When PbCdSe2 [R-3m] is calculated with r²SCAN, the mean lattice thermal conductivity at 300 K is 1.127 W/(m K), the lattice thermal conductivity across the c axis at 300 K is 1.060 W/(m K), the lattice thermal conductivity along the c axis at 300 K is 1.262 W/(m K) and the mean lattice thermal conductivity at 300 K with a single isotope of each element is 1.130 W/(m K).
When SiO2(101) [P41212] on rhombohedral ZnSnF6(01-12) is calculated with r²SCAN+rVV10 with HSE06 band edges, the valence offset (film less substrate) is 1.66 eV and the conduction offset (film less substrate) is 2.89 eV.
When Ga on Zn's site in amorphous InGaZnO4 (mean over sites) is calculated with HSE06 (remark: this method failed its lab check; a learned potential made the glass; only 1 of 6 sites gave a value), the transition level above valence band (+1/-1) is 3.07 eV and the transition level below conduction band (+1/-1) is -0.37 eV.
We ran r²SCAN on GaNbO4 [Pnc2] and found that its refractive indices for light polarised (along a) is 2.258, its refractive indices for light polarised (along b) is 2.323 and its refractive indices for light polarised (along c) is 2.168.